DFT results

Formula; Space group; System; Theory; Remark; Result
SnV3CGe3; P3m1; on the lattice of SnSi3CGe3; SevenNet-0 (machine-learned potential); -; lowest q = 0 optical phonon frequency ν_opt (minus sign if imaginary) -61.12 cm-1
Heusler Rh2MnSn; Fm-3m; neutral Rh vacancy, Rh-rich; r²SCAN; -; formation energy E_f 0.93 eV
monoclinic B2S6Sr3; C2/c; substitutional Nd on the Sr site, site 8f at 0.16 0.49 0.59, in the growth that favours it most; r2SCAN with HSE06 band edges; further charges may be stable; "defect formation energy ΔHD,q (q = +1, EF = EV) -1.12 eV; defect formation energy ΔHD,q (q = 0, EF = EV) 1.35 eV; defect formation energy ΔHD,q (q = -1, EF = EV) 4.87 eV"
orthorhombic AuCl2Fr3; Immm; -; r2SCAN+rVV10; -; "number of electrons in occupied 5d states per Au atom 10; occupied Au 5d band center relative to the valence band maximum -1.49 eV; number of electrons in occupied 3p states per Cl atom 5.8; occupied Cl 3p band center relative to the valence band maximum -1.98 eV"
orthorhombic BaBeCaSb2; Cmc2_1; at 1.5 GPa; PET-MAD-S 1.6+D3(BJ) (machine-learned potential); -; lowest q = 0 optical phonon frequency ν_opt (minus sign if imaginary) 57.52 cm-1
interface of InxGa1−xP (x = 0.5) with InxAl1−xP (x = 0.375) grown on GaAs(001); -; -; HSE06 + SOC; -; "ΔEc (second layer relative to the first layer) -0.111 eV; ΔEv (first layer relative to the second layer) 0.312 eV; computed energy gap of the first layer 1.94 eV; computed energy gap of the second layer 2.14 eV"
Sr2MgZn; P4/mmm; +3.38% shear strain between [100] and [001]; PET-OMat-S (machine-learned potential); -; lowest q = 0 optical phonon frequency ν_opt (minus sign if imaginary) 71.86 cm-1
tetragonal AlCu3Y2Zn4; P-4m2; -; r²SCAN; -; "minimum Cu–Zn interatomic distance 2.39 Å; minimum Zn–Al interatomic distance 2.50 Å; minimum Y–Cu interatomic distance 3.05 Å"
monoclinic CoGaSb2; Cm; -; r2SCAN+rVV10; -; "density ρ 7.46 g/cm³; energy above the lowest-energy combination of other phases 167 meV atom⁻¹; cohesive energy Ec 3.42 eV per atom; total density of states (TDOS) at EF 0.42 per eV per atom"
Pb2In(PO4)(P2O7); P21/c; -; r²SCAN; -; mean atomic volume 13.6 A^3/atom
monoclinic O9Se3Y; Cc; -; r²SCAN; -; "mean Bader effective charge QB of Y 2.38 e; mean Bader effective charge QB of Se 2.48 e; mean Bader effective charge QB of O -1.09 e"
monoclinic GaTi2Zr; P2/m; -; r²SCAN; -; "number of electrons in occupied 4d states per Zr atom 3.1; barycentre of the filled part of the Zr 4d band referenced to the Fermi energy -1.58 eV; number of electrons in occupied 3d states per Ti atom 2.9; barycentre of the filled part of the Ti 3d band referenced to the Fermi energy -1.13 eV; number of electrons in occupied 4s states per Ga atom 1.2; barycentre of the filled part of the Ga 4s band referenced to the Fermi energy -6.58 eV"
rhombohedral As2ClCu; R3m; -; r2SCAN+rVV10; -; "mean Cu Bader volume 12.2 Å^3; mean As Bader volume 22.6 Å^3; mean Cl Bader volume 24.4 Å^3"
P-3m1 PtSe2(0001) on I4/mmm Na3PaF8(112); -; -; r2SCAN+rVV10 with HSE06 band edges; this method failed a lab check: a barrier's change between two metals on one substrate; "electron barrier height 0.61 eV; hole barrier height 5.70 eV"
tau-manganese aluminum; -; -1.6% biaxial strain in the (110) plane; GGA-PBEsol; without LO-TO splitting; highest-frequency Γ mode without LO–TO splitting 357 cm-1
tetragonal Nb4PdTa5; P4/mmm; -; r²SCAN; -; "single-crystal elastic constant C11 276 GPa; single-crystal elastic constant C12 160 GPa; single-crystal elastic constant C13 152 GPa; single-crystal elastic constant C33 271 GPa; single-crystal elastic constant C44 44.8 GPa; single-crystal elastic constant C66 55.3 GPa"
ScMg4Pt5; P4/mmm; -; r²SCAN; -; "minimum Mg–Pt interatomic distance 2.72 Å; minimum Sc–Pt interatomic distance 2.78 Å"
cubic As2Sr4Te; Fd-3m; (111) facet, terminated by half a layer of As over Te; r2SCAN+rVV10; -; workfunction 3.71 eV
tetragonal Ge2MgSrZn; I-4m2; (100) facet, 8.8 Å film; GGA-PBEsol; -; surface formation energy 0.89 J/m2
Tl4YNp3Se8; R-3m; -; r2SCAN+rVV10; -; "Nv at 300 K 4.1e+19 per cm³; E(VB) − E(VB−1) in the spin channel of the valence-band maximum 0.00 eV; absolute energy difference between the majority- and minority-spin VBMs 0.75 eV"
orthorhombic BiSbSe3; Pnma; -; vdW-DF-cx; -; mean atomic volume 27.0 A^3/atom
triclinic CsI6SrTi; P1; -; r2SCAN+U+rVV10; -; "computed minimum direct band gap 1.54 eV; computed E_gap with SO coupling 1.50 eV"
tetragonal Ag5Nb; P4/mmm; -; PBEsol+SOC; -; computed energy gap 0.00 eV
triclinic AsAuTe; P-1; -; r2SCAN+rVV10; metallic, and in good metals electrons carry most of the heat; "Pugh ratio (K/G) 2.73; speed of sound (longitudinal) 2.46 km s⁻¹; sound velocity vT (shear mode) 1.22 km s⁻¹; average speed of sound 1.37 km s⁻¹; Debye temperature 138 K; κL,min 0.31 W m-1 K-1"
Mn3Pd12Ge; P4/mmm; -; r²SCAN; -; "mean Mn Bader volume 10.9 Å^3; mean Pd Bader volume 15.9 Å^3; mean Ge Bader volume 13.4 Å^3"
Li3TbDy2S6; C2/m; -; r2SCAN shifted to the HSE06 gap; -; "RI (λ = 589 nm, ⊥ ab plane) 2.37; b-axis refractive index at 589 nm 2.48; index of refraction along a at a wavelength of 589 nm 2.48"
Y2Sc2InN5; Immm; -; HSE; -; mean atomic volume 12.9 A^3/atom
HfNi3Ga2; P63/mmc; -; r²SCAN; -; bulk modulus B0 174 GPa
SrLaRh; P3m1; -; r2SCAN+rVV10; -; "unsigned quadrupole coupling constant (QCC) of La 4.26 MHz; highest-frequency La NQR line 0.912 MHz; principal EFG component Vzz at the Rh site -1.45 ×10²¹ V/m²; ηQ(Rh) 0.00"
trigonal Br6CdCsSc; P312; -; r²SCAN; -; lowest q = 0 optical phonon frequency ν_opt (minus sign if imaginary) 34.49 cm-1
RbH (100)/GeS (100) heterojunction; -; -; r2SCAN+rVV10 with HSE06 band edges; -; "ΔEv (film relative to the substrate) -0.624 eV; ΔEc (film relative to the substrate) 1.59 eV"
trigonal BeCd5Te6; P3m1; -; r²SCAN; -; conduction-band effective mass 0.11 mₑ